{"compound": "Na4TcO5", "space_group": "I4", "system": "neutral O vacancy (5-fold site), 30-atom cell, from the pure elements", "method": "DFT-HSE06", "remark": "doubtful: it includes the strain energy of another functional's geometry", "formation energy [eV]": 3.1}
{"compound": "Ca3YPt4", "space_group": "I4/mmm", "system": "neutral Y vacancy, 32-atom cell, from the pure elements", "method": "DFT-PBEsol", "remark": "doubtful", "formation energy [eV]": 4.6}
{"compound": "PbLaS", "space_group": "No. 59", "system": "neutral S monovacancy (V_{S}), sulfur-rich environment", "method": "r²SCAN+rVV10", "formation energy [eV]": 4.8}
{"compound": "TaMo3Se6Te2", "space_group": "No. 1", "system": "neutral Mo monovacancy (V_{Mo}) (site 3 of 3), 24-site supercell, all Δμ = 0 relative to the elemental phases", "method": "DFT-HSE06", "remark": "doubtful: it includes the strain energy of another functional's geometry", "formation energy [eV]": 4.5}